Al3PtZr2 in P6_3/mmc was studied in r²SCAN (remark: the magnetic order is undecided), where its total magnetic moment per formula unit equals 0.00 μB.
Within HSE12, Fe2Sb3 in R-3c (remark: other calculations of this phase find no net moment) is found to have a magnetic moment of 5.38 μB/formula unit.
Within r2SCAN+rVV10, Ru2SrBa3O9 in C2/c is found to have a net moment per formula unit of 0.00 μB.
Within r²SCAN, LiCuMnS2 in P21/m is found to have a total magnetic moment per formula unit of 0.00 μB.
YBi15Nb16O64 in P1 was studied in r²SCAN, where its total magnetic moment per formula unit equals 0.00 μB.
Within r²SCAN, ZnHfPN in R-3m is found to have a magnetic moment of 0.00 μB per formula unit.
SrLa2Nb2O9 in R32 was studied in r²SCAN, where its net magnetisation equals 0.00 μB per formula unit.
FeCl2 in Fm-3m was studied in LDA (VWN) (remark: not the ground state), where its net magnetic moment equals 4.00 μB per formula unit.
V6Cu2O15 in P-1 was studied in r2SCAN+U, where its net magnetisation equals 2.00 μB per formula unit.
Sn2Ni2CoS2 in C2/m was studied in r²SCAN, where its magnetic moment equals 1.51 μB/formula unit.
Within r²SCAN, NiCoPd6 in P4/mmm is found to have a net moment of 4.89 μB/formula unit.
Within GGA-PBE, MnZrSrBaO6 in Pmmm (remark: not the ground state) is found to have a net magnetic moment of 3.0 μB per formula unit.
TaFeBa2O6 in P4/mmm was studied in LAK (remark: not the ground state), where its magnetic moment equals 4.87 μB/formula unit.
MoCaAsO6 in P312 was studied in r2SCAN+SOC (remark: another spin order may be lower), where its total magnetization per formula unit equals 0.99 Bohr magnetons.
Within r²SCAN, Fe2BaKO3N in P-1 is found to have a total magnetic moment of 0.00 μB per formula unit.
Within HISS, Fe2Ge in I4/mmm is found to have a net magnetic moment of 5.79 μB/formula unit.